Calculated properties

We ran r2SCAN meta-GGA on AuRbSe₂ (space group P4/mbm, no. 127) and found that its E_form is -0.72 eV per atom.